{"compound": "Ti₁₉Hf₁₈Si₁₇", "space_group": "R3m, No. 160", "system": "neutral vacancy on the Ti sublattice (V(Ti))", "method": "DFT (r2SCAN)", "total magnetic moment difference (cell with one vacancy minus perfect cell) [μ_B]": 0.01}
{"compound": "GaTi₄N₂", "space_group": "Cmcm, No. 63", "system": "neutral vacancy on the N sublattice (V(N))", "method": "DFT (r2SCAN)", "total magnetic moment difference (cell with one vacancy minus perfect cell) [μ_B]": 0.00}
{"compound": "Cd₅Mg₁₉Te₂₃", "space_group": "Amm2, No. 38", "system": "neutral vacancy on the Cd sublattice (V(Cd))", "method": "r²SCAN+rVV10", "total magnetic moment difference (cell with one vacancy minus perfect cell) [μ_B]": 0.00}